First-principles data

Rh5Si2Ge (space group Pbam) | PBEsol | unit-cell volume: 213.9 Å³ | number of atoms in the cell: 16
beta-MgAgSb (space group P4/nmm) | SCAN | cell volume V (Z = 2): 131.3 Å³
monoclinic As4 Co1 Ni3 Sc1 (space group No. 6) | r2SCAN+rVV10 | volume of the conventional unit cell: 1075 Å³ | number of formula units Z: 8
orthorhombic Pb2 S1 Se2 Zn1 (space group No. 44) | r2SCAN+SOC | unit cell volume: 337.6 Å³ | number of formula units Z: 2